Calculated properties

With r2SCAN+U+rVV10, we obtain for KSn2VBr8 (P-1, No. 2) an electron mass (at 4° from b) of 26 m_e.
Calculations on Ag2S (P4/nmm) with DFT (r2SCAN) yield an electron mass (in the ab plane) of 0.15 m_e and an electron mass (along c) of 0.89 m_e. In the lab, Ag2S (P21/c) shows an electron mass of 0.2 m_e (300 K). In the lab, Ag2S (β) shows an electron mass of 0.23 m_e.
Calculations on K4BiPu3S8 (R-3m, No. 166) with r2SCAN+rVV10 yield an electron mass (in the ab plane) of 10 m_e.
Calculations on Na8As2Te (Immm, No. 71) with r2SCAN+rVV10 yield an electron mass (along b) of 0.13 m_e, an electron mass (along a) of 0.14 m_e and an electron mass (along c) of 0.15 m_e.
With r2SCAN+rVV10, we obtain for Bi3SbSe6 (P21/m) an electron mass (along b) of 0.12 m_e, an electron mass (at 8° from [101]) of 0.63 m_e and an electron mass (at 9° from [10−1]) of 0.96 m_e.
Calculations on YNiF6 (P-1, No. 2) with r2SCAN+U yield an electron mass (at 7° from [1−11]) of 2.4 m_e, an electron mass (at 15° from [11−1]) of 5.0 m_e and an electron mass (at 10° from [1−1−1]) of 12 m_e.
With r2SCAN+U, we obtain for MnCr3(PO4)4 (Pm, No. 6) an electron mass (along b) of 1.3 m_e and an electron mass (along a) of 14 m_e.
Calculations on C2H6N4NaO4P (C2/c) with r2SCAN+rVV10 yield an electron mass (at 7° from c) of 1.1 m_e, an electron mass (at 7° from the normal to the bc plane) of 1.7 m_e and an electron mass (along b) of 4.6 m_e.
With DFT (r2SCAN), we obtain for K3GeF7 (P4/mbm) an electron mass (in the ab plane) of 0.67 m_e and an electron mass (along c) of 0.66 m_e.
With DFT (r2SCAN), we obtain for Ca10(PO4)6Te (P-3, No. 147) an electron mass (in the ab plane) of 1.9 m_e and an electron mass (along c) of 0.51 m_e.
With r2SCAN+U, we obtain for Sr2CoMoO6 (P-1, No. 2) an electron mass (at 12° from a) of 1.9 m_e, an electron mass (at 20° from the normal to the ab plane) of 3.4 m_e and an electron mass (at 18° from b) of 5.3 m_e.
With DFT (r2SCAN), we obtain for EuHf(AsO4)2 (C2, No. 5) an electron mass (along b) of 0.46 m_e, an electron mass (normal to the bc plane) of 0.63 m_e and an electron mass (along c) of 0.74 m_e.
Calculations on RbHgRu2O8 (C2/m) with DFT (r2SCAN) yield an electron mass (along b) of 2.2 m_e, an electron mass (at 12° from c) of 20 m_e and an electron mass (at 12° from the normal to the bc plane) of 40 m_e.
With r2SCAN+rVV10, we obtain for RbAg2CuSe2 (Pnnm) an electron mass (along c) of 0.36 m_e, an electron mass (along b) of 0.87 m_e and an electron mass (along a) of 2.8 m_e.
With r2SCAN+rVV10, we obtain for RbAg2IrCl6 (R-3, No. 148) an electron mass (in the ab plane) of 6.5 m_e and an electron mass (along c) of 6.1 m_e.
With DFT (r2SCAN), we obtain for Sr2As2O7 (strontium pyroarsenate) (C2/m, No. 12) an electron mass (at 5° from [10−1]) of 0.40 m_e, an electron mass (along b) of 0.59 m_e and an electron mass (at 25° from the normal to the ab plane) of 0.60 m_e.
With DFT (r2SCAN), we obtain for CsLaPdO3 (C2/m, No. 12) an electron mass (along b) of 0.18 m_e, an electron mass (at 7° from the normal to the bc plane) of 2.9 m_e and an electron mass (at 7° from c) of 20 m_e.
Calculations on Rb3AsBr6 (P21/c) with r2SCAN+rVV10 yield an electron mass (along b) of 1.1 m_e, an electron mass (along a) of 1.9 m_e and an electron mass (normal to the ab plane) of 4.5 m_e.
Calculations on ordered Sn0.75Ge0.25Te (R3m, No. 160) with r2SCAN+rVV10 yield an electron mass (in the ab plane) of 0.44 m_e and an electron mass (along c) of 0.29 m_e.
Calculations on Cs2Rb2BeAs2 (R-3m, No. 166) with r2SCAN+rVV10 yield an electron mass (in the ab plane) of 0.30 m_e and an electron mass (along c) of 0.33 m_e.
With DFT (r2SCAN), we obtain for BaMoO3(SeO3) (P2_1/c, No. 14) an electron mass (along b) of 2.1 m_e, an electron mass (at 35° from the normal to the bc plane) of 3.9 m_e and an electron mass (at 35° from c) of 6.8 m_e.
Calculations on MnScSe3 (C2/m, No. 12) with DFT (r2SCAN) yield an electron mass (at 8° from the normal to the ab plane) of 0.59 m_e, an electron mass (along b) of 0.89 m_e and an electron mass (at 8° from a) of 4.8 m_e.
Calculations on Tl2MnTi2S6 (C2/m, No. 12) with DFT (r2SCAN) yield an electron mass (at 3° from a) of 0.82 m_e and an electron mass (across that direction) of 1.6 m_e.
With DFT (r2SCAN), we obtain for DyMoO4F (P2_1/c, No. 14) an electron mass (along a) of 2.5 m_e, an electron mass (normal to the ab plane) of 2.9 m_e and an electron mass (along b) of 22 m_e.